Simulation summary

Compound & Space group & Method & Result \\
\hline
InSmTeSe & R3m & SevenNet-0 (machine-learned potential) & cell volume (hexagonal axes) 391.4 Å³; number of atoms in the cell 12 \\
ordered Zr$_{0.5}$Ti$_{0.5}$Ir$_{3}$ & Fm$\bar{3}$m & DFT (PBEsol) & cell volume (32 atoms) 469.7 Å³ \\
AlIn$_{3}$NP$_{3}$ & P3m1 & DFT (r2SCAN) & unit cell volume (Z = 1) 173.8 Å³ \\
MoWS$_{4}$ & Pmma & r²SCAN+rVV10 & cell volume V 217.2 Å³; number of formula units Z 2 \\
TiLi$_{2}$K$_{2}$Se$_{4}$ & C222 & CHGNet 0.3.0+D3(BJ) (machine-learned potential) & cell volume (18 atoms) 444.8 Å³ \\
ScAl3O3N2 & R3m & DFT (PBE) & unit cell volume (hexagonal axes, 27 atoms) 287.3 Å³ \\
tribarium diantimonide & Fddd & hybrid DFT (HSE06) & unit-cell volume 4526 Å³; number of formula units Z 16; volume per atom 56.58 Å³ \\
MnP-type FeP & Pnma & MACE-MPA-0 (machine-learned potential) & cell volume V 85.17 Å³; number of formula units Z 4 \\
ordered In$_{0.5}$Al$_{1.5}$O$_{3}$ & C2/c & hybrid DFT (HSE06) & cell volume 418.0 Å³; number of atoms in the cell 40 \\
GaAlSc$_{2}$Sb$_{4}$ & P4/mmm & PET-MAD-S 1.6 (machine-learned potential) & unit cell volume 200.9 Å³; number of formula units Z 1 \\
CaKCsBrI$_{3}$ & Imm2 & TPSS & volume of the conventional unit cell 670.7 Å³; number of formula units Z 2 \\
BiCdO$_{2}$I & I4mm & DFT (r2SCAN) & unit-cell volume (10 atoms) 208.8 Å³ \\
MoWNa$_{2}$O$_{6}$ & P2$_{1}$/c & r²SCAN+U & cell volume V 229.2 Å³; number of formula units Z 2 \\
PtIr$_{5}$Rh$_{4}$ & C2/m & DFT (r2SCAN) & cell volume 282.2 Å³; number of formula units Z 2; volume per atom 14.11 Å³ \\
CuFe$_{2}$Hf$_{3}$ & P4/mmm & DFT (r2SCAN) & cell volume 96.42 Å³; number of atoms in the cell 6 \\
AlAg$_{6}$Sb & Pmm2 & PET-OMAD-S (machine-learned potential) & unit cell volume (8 atoms) 139.5 Å³; volume per atom 17.44 Å³ \\
Hf$_{3}$P$_{2}$Se$_{2}$S & Amm2 & DFT (PBE) & volume of the unit cell (Z = 2) 327.1 Å³; volume per atom 20.44 Å³ \\
NiCu$_{2}$Cl$_{6}$ & C2/m & r²SCAN+U & conventional cell volume 394.2 Å³; number of atoms in the cell 18 \\
MgCd3Se2Te2 & Pm & DFT (PBEsol) & volume of the conventional unit cell 244.7 Å³; number of atoms in the cell 8 \\
Ni$_{2}$MnSeO$_{6}$ & R3 & PBE+U & unit cell volume (hexagonal axes) 314.7 Å³; number of formula units Z 3 \\
Sm2RhAl4Ge2 & I4/mmm & DFT (r2SCAN) & cell volume V (Z = 2) 352.6 Å³ \\
tin monoxide & Pca2$_{1}$ & r²SCAN+rVV10 & conventional cell volume (Z = 4) 152.2 Å³ \\
IrTaNb$_{2}$O$_{8}$ & Imm2 & DFT (PBEsol) & volume of the conventional unit cell (24 atoms) 274.9 Å³ \\
AgRb$_{2}$AsF$_{6}$ & Fm$\bar{3}$m & r²SCAN+D3(BJ)-ATM & unit-cell volume 689.8 Å³; number of formula units Z 4 \\
Ba$_{11}$Sb$_{4}$Se$_{5}$ & C2/m & DFT (r2SCAN) & cell volume 1690 Å³; number of atoms in the cell 40 \\
YAg & Cmcm & DFT (PBEsol) & conventional cell volume (Z = 4) 189.7 Å³ \\
BePtPd & Cmcm & DFT (r2SCAN) & cell volume V (12 atoms) 151.6 Å³; volume per atom 12.63 Å³ \\
Mo$_{2}$WNb$_{2}$ & R$\bar{3}$m & DFT (PBEsol) & unit cell volume (hexagonal axes, Z = 3) 242.3 Å³ \\
Hf2Ta2GaSi & C2 & hybrid DFT (HSE06) & cell volume V 211.6 Å³; number of formula units Z 2 \\
IrNaSSe & R3m & PBE0 & cell volume V (hexagonal axes) 275.3 Å³; number of atoms in the cell 12 \\
Ru$_{4}$NbY$_{3}$ & P4/mmm & TM & unit cell volume (Z = 1) 146.7 Å³ \\
PbZnPAs & R3m & AM05 & unit cell volume (hexagonal axes) 300.0 Å³; number of formula units Z 3; volume per atom 25.00 Å³ \\